Computed values

r2SCAN gives cubic Bi2Cr2O7 (Fd-3m, no. 227) (remark: another spin order may be lower) a net moment of 7.60 μB/formula unit. r2SCAN predicts that hexagonal BaVS3 has a M_tot of 1.00 μB per formula unit. r2SCAN predicts that orthorhombic inverse perovskite Ca3SiO (Pnma, no. 62) has a total spin moment of 0.00 μB/formula unit. MS-PBEl predicts that triclinic CaEuMg4Cu4 (P-1, no. 2) (remark: another spin order may be lower) has a total spin moment per formula unit of 7.14 μB. LDA predicts that trigonal Mn3Fe2Pt (P3m1, no. 156) (remark: not the ground state) has a M_tot of 14.36 μB per formula unit. r2SCAN predicts that rhombohedral KGdO2 (R-3m, no. 166) (remark: other calculations of this phase find no net moment) has a total magnetic moment of 7.0 μB/formula unit. r2SCAN+rVV10 predicts that rhombohedral KNaCu5P3 (R3m, no. 160) has a magnetic moment per formula unit of 0.00 μB. PBEsol predicts that TiV2MoSe6 (R3) (remark: doubtful; another spin order may be lower) has a magnetic moment of 2.13 μB/formula unit.